DFT results

With r²SCAN with HSE06 band edges, we obtain for Cd_{i} in B1 CdS (remark: further charges may be stable) a (2+/+) thermodynamic transition level above the valence band edge of 1.22 eV, a (2+/+) thermodynamic transition level below the conduction band edge of 0.02 eV, a (+/0) thermodynamic transition level above the valence band edge of 1.23 eV and a donor ionization energy (+/0) of 0.00 eV. With r2SCAN meta-GGA, we obtain for orthorhombic MgSb2S4 [Pnma, no. 62] a ΔH_f of -0.69 eV/atom. With r2SCAN meta-GGA, we obtain for V migration by the interstitial mechanism in MgO [Fm-3m] (rock-salt, charge +2, unpaired electrons: 3) (remark: In r2SCAN a form with the displaced host atom further from the guest, or the host further rearranged, lies up to 0.2 eV below the lowest compact form) a migration barrier for 3D diffusion of 1.33 eV. Calculations on tetragonal Zr5AlPb2 [I4/mcm, no. 140] with r2SCAN meta-GGA yield a spin contribution to the total magnetic moment with SOC of 0.69 μB per formula unit. Calculations on orthorhombic ScNiCu [Cmcm, no. 63] with r2SCAN meta-GGA yield an elastic shear modulus of 45 GPa and a Young's modulus (Y) of 120 GPa. With r²SCAN+U, we obtain for monoclinic Sr6Co2RuO12 [C2/m, no. 12] a Sr 4d partial density of states at the Fermi level per eV per Sr atom of 0.020, a Co 3d partial density of states at the Fermi level per eV per Co atom of 0.12, a Ru 4d partial density of states at the Fermi level per eV per Ru atom of 1.17 and an O 2p partial density of states at the Fermi level per eV per O atom of 0.19. Calculations on rhombohedral AgCoTe2 [R-3m, no. 166] with MS0 yield a DOS within ~0.4 eV of E_F of 0.319 states/eV per atom. With r2SCAN meta-GGA, we obtain for La2RhGa5 [Cmcm] a L* value of 80, a CIELAB a* of 2, a b* of 0.00 and a CIELAB chroma C* of 2. Calculations on YRuIr [Imma] (-1.2% biaxial strain in the (001) plane) with r2SCAN meta-GGA yield a mean atomic volume of 17.6 Å^3/atom. Calculations on Cl_{Se} in monoclinic OsSbSe [P2_1/c, no. 14] (in the growth environment that most promotes this defect) with r²SCAN with HSE06 band edges yield an E_form (E_F at midgap) of 1.97 eV. With r²SCAN+rVV10 with HSE06 band edges, we obtain for Se_{Ge} in monoclinic Ba2GeTe2Se2 [P2_1/m, no. 11] (in the growth environment that most promotes this defect) (remark: further charges may be stable) an E_form (E_F at midgap) of 1.93 eV. With r²SCAN+rVV10, we obtain for K2CuBr3 [Pnma] an elastic shear modulus of 11.0 GPa, a Young's modulus (Y) of 28.1 GPa, a Poisson coefficient of 0.28, a volumetric mass density of 3.65 g/cm³, a modulus of hydrostatic compression of 21.2 GPa and a universal anisotropy index A^U of 0.16.